Crystal; Space group; Theory; Bulk modulus [GPa]
AgCuSnF6; P-31c, #163; DFT-r2SCAN; 34.7
LaBiO3; P2_1/c, #14; DFT-r2SCAN; 41.9
Zr6FeAu2; P-62m, #189; DFT-r2SCAN; 110
AlOCl; Pmmn, #59; r²SCAN+rVV10; 33.3
La2NiPt4Si3; P-4m2, #115; DFT-r2SCAN; 152
Rh2Pd3; R-3m, #166; DFT-r2SCAN; 210
stillwellite-type LaSiBO5; P3_1, #144; DFT-r2SCAN; 143
YGeF7; P2_1, #4; DFT-r2SCAN; 50.7
Tl4Zn3F10; I4/mmm; DFT-r2SCAN; 59.7
La5Ni2Au; I4/mcm, #140; DFT-r2SCAN; 49.3
Bi3Mg2Nb3O14; R-3m, #166; DFT-r2SCAN; 159
ordered GaAs0.25P0.75; P-43m, #215; DFT-r2SCAN; 83.6
Ti2Co3Si; P6_3/mmc, #194; DFT-r2SCAN; 214
CaLaNi; Immm, #71; r²SCAN+rVV10; 26.0
ordered SnTe0.25S0.75; Pmn2_1, #31; r²SCAN+rVV10; 28.4
CoRh2Ge4; C2/m, #12; DFT-r2SCAN; 124